DFT results

Al2PtPd2 (space group Cmc2_1) | r2SCAN meta-GGA | N(EF) with SOC 0.30 per eV per atom
PtCoO4 (space group P2_1/c) | r2SCAN+U | N(EF) with SOC 0.40 per eV per atom
Pt6PdCo5 (space group Cmmm) | r2SCAN meta-GGA | N(EF) with SOC 0.60 per eV per atom
SnPdLu (space group P-62m) | r2SCAN meta-GGA | N(EF) with SOC 0.38 per eV per atom
La3RuTe (space group Pnma) | r2SCAN+rVV10 | N(EF) with SOC 0.81 per eV per atom
Ni21Hf8 (space group P-1) | r2SCAN meta-GGA | N(EF) with SOC 0.64 per eV per atom | cohesive energy with SOC 5.43 eV/atom
PdTbSb2 (space group P4/nmm) | r2SCAN meta-GGA | N(EF) with SOC 0.56 per eV per atom
Sc6As3P2Te (space group C2/m) | r2SCAN meta-GGA | N(EF) with SOC 0.19 per eV per atom